First-principles data

epsilon-TaN in No. 189 by r²SCAN => vibrational entropy (50 K) 1.6 J/(mol K), vibrational entropy (100 K) 8.6 J/(mol K), vibrational entropy (200 K) 23.4 J/(mol K), vibrational entropy (298 K) 36.0 J/(mol K), vibrational entropy (600 K) 64.8 J/(mol K), vibrational entropy (1000 K) 88.8 J/(mol K) [experiment: TaN (phase not stated): standard entropy = 42.7 J/(mol K) (298 K)]